[r2SCAN+U] LaMo3(BO3)4 (space group R32): energy above hull = 27 meV/atom, density = 4.86 g/cm³
[r2SCAN] Na3AlCr2Se6 (space group C2/m): energy above hull = 15 meV/atom, cohesive energy = 3.54 eV/atom, density = 4.49 g/cm³
[r2SCAN+U] Mn2InO5 (space group Pbam): energy above hull = 6 meV/atom, density = 5.89 g/cm³
[r2SCAN+U] BaPuCl5 (space group C2/c): energy above hull = 86 meV/atom, density = 3.49 g/cm³
[r2SCAN] Re3Se4Br (space group P21/c): energy above hull = 0.0 meV/atom, cohesive energy = 4.80 eV/atom, density = 7.53 g/cm³, formation energy with spin-orbit coupling = -0.511 eV/atom
[r2SCAN+rVV10] PbIn2Te2Se2 (space group Cccm): energy above hull = 28 meV/atom, cohesive energy = 3.22 eV/atom, density = 6.40 g/cm³, formation energy with spin-orbit coupling = -0.499 eV/atom
[r2SCAN+rVV10] Cs2BaCdBr6 (space group P21/c): energy above hull = 51 meV/atom, cohesive energy = 3.28 eV/atom, density = 4.29 g/cm³
[r2SCAN+rVV10] Zn3In2Se6 (space group P3m1): energy above hull = 66 meV/atom, cohesive energy = 3.12 eV/atom, density = 5.53 g/cm³
[r2SCAN+rVV10] Gd2Cl5 (space group P21/m): energy above hull = 0.0 meV/atom, cohesive energy = 4.76 eV/atom, density = 4.72 g/cm³
[r2SCAN] NaYIn4S8 (space group R3m): energy above hull = 51 meV/atom, cohesive energy = 3.85 eV/atom, density = 4.06 g/cm³
[r2SCAN+rVV10] NaPbMgCl6 (space group P-31c): energy above hull = 65 meV/atom, cohesive energy = 3.21 eV/atom, density = 3.38 g/cm³, formation energy with spin-orbit coupling = -1.636 eV/atom
[r2SCAN+U+rVV10] Cs3Cr2Br9 (space group P63/mmc): energy above hull = 0.0 meV/atom, density = 4.49 g/cm³
[r2SCAN+rVV10] CsCu3S2 (space group P-3m1): energy above hull = 15 meV/atom, cohesive energy = 3.81 eV/atom, density = 4.09 g/cm³
[r2SCAN] T2-MgAl2C2: energy above hull = 0.0 meV/atom, cohesive energy = 5.01 eV/atom, density = 2.98 g/cm³
[r2SCAN+rVV10] C12H9GdN2O8 (space group Cc): energy above hull = 171 meV/atom, cohesive energy = 5.47 eV/atom, density = 2.39 g/cm³
[r2SCAN] Sr2Ca(AsO4)2 (space group R-3m): energy above hull = 18 meV/atom, cohesive energy = 5.12 eV/atom, density = 4.65 g/cm³
[r2SCAN] LiTi3Nb(PO4)6 (space group R3): energy above hull = 9 meV/atom, cohesive energy = 5.89 eV/atom, density = 2.95 g/cm³
[r2SCAN+rVV10] La7BBr12 (space group R-3): energy above hull = 33 meV/atom, cohesive energy = 4.58 eV/atom, density = 4.79 g/cm³
[r2SCAN+rVV10] RbFeHfTe3 (space group P-1): energy above hull = 27 meV/atom, cohesive energy = 4.16 eV/atom, density = 6.25 g/cm³, formation energy with spin-orbit coupling = -0.827 eV/atom
[r2SCAN] Na2AgZnF8 (space group P-1): energy above hull = 38 meV/atom, cohesive energy = 3.20 eV/atom, density = 3.80 g/cm³
[r2SCAN+rVV10] KAgCd2Br6 (space group C2/c): energy above hull = 93 meV/atom, cohesive energy = 2.60 eV/atom, density = 4.31 g/cm³
[r2SCAN+U] Ag2MgMnCl6 (space group R3): energy above hull = 26 meV/atom, density = 3.81 g/cm³
[r2SCAN+rVV10] RbI2 (space group I4/mmm): energy above hull = 35 meV/atom, cohesive energy = 2.38 eV/atom, density = 3.99 g/cm³, formation energy with spin-orbit coupling = -1.127 eV/atom
[r2SCAN+rVV10] Ca6Sb2AsP (space group P21/c): energy above hull = 13 meV/atom, cohesive energy = 3.83 eV/atom, density = 3.16 g/cm³, formation energy with spin-orbit coupling = -1.282 eV/atom